| crystal | space group | method | result |
|---|---|---|---|
| MoRb2I4Br2 | I4/mmm | r2SCAN+rVV10 | unit cell volume 663.9 Å³; number of atoms in the cell 18 |
| Ga4B3N7 | R3m | HSE06 hybrid DFT | cell volume (hexagonal axes) 376.5 Å³; number of formula units Z 3 |
| InAuCa2O4 | P4/mmm | RPBE | cell volume (8 atoms) 123.1 Å³; volume per atom 15.39 Å³ |
| ZnPdNiBa | R3m | r2SCAN meta-GGA | volume of the unit cell (hexagonal axes) 267.6 Å³; number of formula units Z 3 |